compound; space group; method; remark; result
Co₄GaRe₂Tl; R3̄m, no. 166; GGA-PBE; not the ground state; "volume of the conventional unit cell (hexagonal axes) 329.6 Å³; number of formula units Z 3"
AgS₄TiY; Imma, no. 74; GGA-PBEsol; -; unit-cell volume (Z = 4) 593.8 Å³
Fe5B2P; I4/mcm; GGA-PBEsol; -; "unit cell volume 296.8 Å³; number of atoms in the cell 32"
Ba₅H₃₀K₆Li₄Mg₅; P1, no. 1; r²SCAN; -; "cell volume V 694.0 Å³; number of formula units Z 1"
AlCu₁₀Ga₂Zn₃; Amm2, no. 38; PET-OMAD-S (machine-learned potential); -; "volume of the conventional unit cell (Z = 2) 391.6 Å³; volume per atom 12.24 Å³"
PdSbAs; P213; r²SCAN; -; "unit cell volume 247.7 Å³; number of atoms in the cell 12"
Fe4Al3Si; P4/mmm; HSE; doubtful: it relaxed to a cell whose proportions differ from the given one's by over 8%; "cell volume V 96.13 Å³; number of atoms in the cell 8"
Al₆Ge₂Rh; P6̄2m, no. 189; PET-OMat-S (machine-learned potential); -; conventional cell volume (Z = 1) 151.3 Å³